Calculated properties

We ran PBE+D3(BJ) on LuCu2Tl (Fm-3m) and found that its volume of the unit cell (16 atoms) is 276.7 Å³.

We ran r2SCAN on Mg5Si (P21/m) and found that its volume of the unit cell is 269.6 Å³ and its number of atoms in the cell is 12.

When Zr3Cu4Si2 (P-62m) is calculated with r²SCAN+D3(BJ), the cell volume V is 136.0 Å³ and the number of atoms in the cell is 9.

When IrMgCsF6 (Imma) is calculated with r2SCAN, the cell volume (36 atoms) is 560.5 Å³.

When BaTb2MgO5 (Immm) is calculated with r2SCAN, the unit-cell volume is 249.7 Å³ and the number of atoms in the cell is 18.

We ran PBEsol on AlIr3Zr2Ge (R3m) and found that its unit cell volume (hexagonal axes) is 355.7 Å³ and its number of formula units Z is 3.

When boron nitride (P-6m2) is calculated with rev-vdW-DF2, the unit cell volume (2 atoms) is 11.81 Å³ and the volume per atom is 5.907 Å³.

When thorium ditelluride (Fm-3m) is calculated with HSE06, the conventional cell volume (12 atoms) is 424.3 Å³.

We ran r²SCAN+rVV10 on AlMn3As3 (Cm) and found that its unit cell volume is 790.9 Å³ and its number of formula units Z is 6.

When KSnFI2 (P21/m) is calculated with rVV10, the conventional cell volume is 321.5 Å³, the number of formula units Z is 2 and the volume per atom is 32.15 Å³.

When defect stannite ZnGa2Se4 (I-42m) is calculated with r²SCAN+rVV10, the unit-cell volume is 330.0 Å³ and the number of formula units Z is 2.

We ran r²SCAN+U on VAl2O5 (C2/c) and found that its conventional cell volume (Z = 4) is 354.9 Å³.